First-principles data

SrAcAlS4 (P21/m)
functional: r2SCAN+rVV10
mean Sr Bader volume: 19.4 Å³
mean Al Bader volume: 4.8 Å³
mean Ac Bader volume: 23.9 Å³
mean S Bader volume: 32.0 Å³

Sc6P2OS3 (C2/m)
functional: r2SCAN
mean Sc Bader volume: 10.6 Å³
mean P Bader volume: 25.7 Å³
mean O Bader volume: 14.8 Å³
mean S Bader volume: 24.8 Å³

RhTi3Se6 (R-3)
functional: r2SCAN
mean Rh Bader volume: 15.8 Å³
mean Ti Bader volume: 9.8 Å³
mean Se Bader volume: 25.6 Å³

La6CoPd3 (P21/c)
functional: r2SCAN
mean La Bader volume: 27.6 Å³
mean Co Bader volume: 25.5 Å³
mean Pd Bader volume: 34.2 Å³

K4Np3MoO12 (C2/m)
functional: r2SCAN+U
mean K Bader volume: 17.6 Å³
mean Np Bader volume: 14.1 Å³
mean Mo Bader volume: 13.0 Å³
mean O Bader volume: 14.4 Å³

Ra5Al5Pb (P-6m2)
functional: r2SCAN
mean Ra Bader volume: 37.2 Å³
mean Al Bader volume: 29.7 Å³
mean Pb Bader volume: 65.5 Å³

FePt2Sn4 (R-3m)
functional: r2SCAN
mean Fe Bader volume: 13.8 Å³
mean Pt Bader volume: 24.0 Å³
mean Sn Bader volume: 21.2 Å³

Mg2IrZn3 (R-3m)
functional: r2SCAN
mean Mg Bader volume: 6.2 Å³
mean Ir Bader volume: 30.1 Å³
mean Zn Bader volume: 17.1 Å³